Calculated properties

formula & symmetry & case & method & remark & highest optical phonon frequency at Γ [cm-1] \\
\hline
KRbH2F4 & I422 & at 8 GPa & PBEsol & without LO-TO splitting & 1799 \\
Sn$_{3}$WO$_{6}$ & C2/c & - & r2SCAN+rVV10 & without LO-TO splitting & 906 \\
Ca$_{5}$Te$_{4}$Se & Immm & - & r2SCAN+rVV10 & without LO-TO splitting & 223 \\
L12 TiRh$_{3}$ & - & -3% uniaxial deformation along [111] & HSE03 & without LO-TO splitting & 258 \\
CoPt3 & Pm-3m & +1.5% biaxial strain in the (001) plane & MEAM (force field) & without LO-TO splitting & 207 \\
MgSiP$_{2}$O$_{8}$ & C2/m & - & r2SCAN & without LO-TO splitting & 1258 \\
NiSnO$_{3}$ (nickel(II) stannate) & R$\bar{3}$ & -2.25% uniaxial deformation along [11$\bar{2}$0] & r2SCAN & without LO-TO splitting & 637 \\
MgSe (magnesium selenide) & P4$_{2}$/mnm & - & PBEsol+D4 & without LO-TO splitting & 313 \\
Ba2NdBiO6 & C2/m & - & r2SCAN & without LO-TO splitting & 669 \\
Ni$_{2}$GaGe & P6$_{3}$/mmc & - & MACE-MPA-0 (machine-learned potential) & without LO-TO splitting & 236 \\
Pb$_{2}$Zn$_{3}$S$_{3}$Se$_{2}$ & R3m & - & PET-MAD-S 1.6 (machine-learned potential) & without LO-TO splitting & 294 \\
Ga3NAs2 & I-4m2 & - & PET-OMAD-S (machine-learned potential) & without LO-TO splitting & 436 \\
Cd$_{4}$Zn$_{3}$S$_{5}$Te$_{2}$ & R3m & pressure: 3 GPa & PET-MAD-S 1.6 (machine-learned potential) & without LO-TO splitting & 338 \\
Mg$_{4}$In$_{4}$Al & Cm & - & PET-OMAD-S (machine-learned potential) & without LO-TO splitting & 213 \\
LiYS2 & I41/amd & - & HSEsol+SOC & without LO-TO splitting & 302 \\
La2FeZnO6 & R-3 & at 10 GPa & r2SCAN & doubtful; without LO-TO splitting & 702 \\
ZnZrPd2 & P63/mmc & - & HSE06 & without LO-TO splitting & 216 \\
V3Te4 & R-3 & - & PBEsol & without LO-TO splitting & 293 \\
beryllium mercury zinc telluride BeHgZn2Te4 & I-4 & - & PET-OMat-S (machine-learned potential) & without LO-TO splitting & 406 \\
Ho2NiB4O10 & P21/c & - & r2SCAN+U & without LO-TO splitting & 1146 \\
Hf$_{2}$SiO & P6$_{3}$/mmc & - & SG4 & without LO-TO splitting & 467 \\
Pb$_{5}$SSe$_{2}$Te$_{2}$ & R$\bar{3}$m & - & PET-OMat-S (machine-learned potential) & without LO-TO splitting & 186 \\
Sc$_{4}$Sb$_{3}$S & Cmmm & - & MACE-MPA-0 (machine-learned potential) & without LO-TO splitting & 239 \\
Ba2NdMoO6 & P-1 & - & r2SCAN+U & without LO-TO splitting & 779 \\
NaLa$_{2}$C$_{3}$O$_{9}$F & P$\bar{6}$m2 & - & r2SCAN & without LO-TO splitting & 1489 \\
CuCo3Al2 & P4/mmm & - & PBEsol & without LO-TO splitting & 375 \\
Pb$_{3}$GeSSe$_{3}$ & Cm & lattice fixed to that of Pb$_{3}$SnSSe$_{3}$ & PET-MAD-S 1.6 (machine-learned potential) & without LO-TO splitting & 186 \\
BaRh$_{3}$Pb$_{2}$ & P6/mmm & - & PBEsol & without LO-TO splitting & 210 \\
CrMg6 & Fm-3m & - & PET-OMat-S (machine-learned potential) & not the ground state; without LO-TO splitting & 317 \\
Ga$_{2}$Al$_{3}$As$_{3}$Sb$_{2}$ & Imm2 & - & r2SCAN & without LO-TO splitting & 369 \\
Ba$_{3}$Rh$_{2}$WO$_{9}$ & P6$_{3}$/mmc & - & r2SCAN & without LO-TO splitting & 832 \\
Nb2RuAg3 & P63/mmc & - & HISS & without LO-TO splitting & 357 \\